compound  symmetry  system  functional  remark  result
orthorhombic GaY3O6  #36  -  DFT-r2SCAN  -  longest center-to-vertex distance in the Y coordination polyhedron 2.557 Å
PdPt3Te8  C2/m  -  r2SCAN+rVV10  -  hyperbolic bandwidth 0.00 eV; interband ε2 averaged over 800–2500 nm 42
triclinic Mo8OsMg23O48  #1  -  DFT-HSE06  -  calculated SOC-corrected band gap 1.31 eV; volumetric mass density 4.54 g/cc; formation energy with respect to competing phases 86 meV/atom
Im-3m Li(110) on Pm-3m CoGa(110)  -  -  r2SCAN+rVV10  -  work of separation per unit area 2.03 J/m²; shortest interfacial contact distance 2.42 Å; contact potential -1.71 eV
orthorhombic SnCu3O5  #33  double counting: following, bands: r2scan, kelvin: 600  r2SCAN+DMFT at 600 K  -  magnetic-ion PDOS normalized to the total DOS at the poorer DMFT gap edge (0 when the gap is absent or determined by a wide band) 48 %
Hf3BN  R3m  -  DFT (LDA)  -  formation energy from the elements -1.06 eV/atom
orthorhombic HfMnMgSe4  #74  -  DFT-r2SCAN  -  abs(m_spin) on Mn (SOC) 4.39 Bohr magnetons
rhombohedral Ni48Si12CAs4  #166  no spin  DFT-r2SCAN  -  cell volume per atom 10.6 Å³ per atom
orthorhombic ordered AlAs0.2Sb0.8  #44  -  DFT-PBEsol  doubtful  relative permittivity εr (electronic contribution, averaged over directions) 11.62; Tr(κL)/3 at 300 K 24.84 W/mK; isotropic average of the lattice thermal conductivity tensor at 300 K in the absence of isotopic disorder 25.18 W/mK; directionally averaged long-wavelength refractive index 3.409
tetragonal Mn2NbZr  #123  -  DFT (LDA)  doubtful: it includes the strain energy of another functional's geometry  formation energy from the elements -0.11 eV/atom
NiGe  P4/nmm  (001) surface, 9.6 Å film  PBEsol+DMFT  -  largest lasting magnetic moment of any d shell in the paramagnetic regime 0.048 Bohr magnetons; maximum equal-time d-shell moment 0.983 Bohr magnetons; mass enhancement m*/m 1.134
anatase (titanium dioxide)  -  Mg on the Ti site (Mg(Ti))  DFT-HSE06  the host may rearrange around Mg_Ti(+1)  spin magnetic moment in the +1 charge state 1 Bohr magnetons